NiTaSi in F-43m, (001) biaxial strain, ε = -1% / PBEsol+DMFT / Sommerfeld parameter γ 5.313 mJ/(mol K²)
TaVMn2 in Cmmm / PBEsol+DMFT / Sommerfeld parameter γ 3.540 mJ/(mol K²)